According to derived from HSE06, and from the study of doping limits (r2SCAN+rVV10, against HSE06's band edges), ZnAlAsSe (Pmn21, no. 31) has a separation of the n-type and p-type Fermi-level pinning energies of 1.54 eV.